Simulation summary

InSnF3 (P4/nmm); optB86b-vdW; volume of the conventional unit cell (Z = 2): 193.9 Å³
trigonal Ir$_{2}$NbB$_{2}$ (P3$_{1}$); r2SCAN; volume of the conventional unit cell: 173.4 Å³; number of formula units Z: 3
hexagonal In$_{3}$NP$_{2}$ (P6$_{3}$mc); r2SCAN; volume of the conventional unit cell: 266.1 Å³; number of atoms in the cell: 12; volume per atom: 22.17 Å³
Fe3Ni (R-3m); r2SCAN; volume of the conventional unit cell (hexagonal axes, Z = 3): 137.8 Å³